Computed values

BaMgTa2O6 in Fm-3m by DFT-r2SCAN -> optical transmission window width above the lowest-energy plasmon 2.66 eV, hyperbolic bandwidth 0.00 eV, chroma C* 105.0, CIELAB lightness 86, redness (a*) -2, colour coordinate b* 105.0